Task: estimate the r²SCAN+rVV10 result for monoclinic Ag5Ge2Te7 (No. 5).
Answer: plasma energy ħω_p 1.73 eV, √⟨v_F²⟩ 2.92 ×10⁵ m/s, ρ_0 × λ 53.1 ×10⁻¹⁶ Ω m², smallest intraband plasma frequency 1.35 eV, highest plasma frequency ω_p in any direction 1.97 eV and resistivity × MFP along the best axis 40.2 ×10⁻¹⁶ Ω m²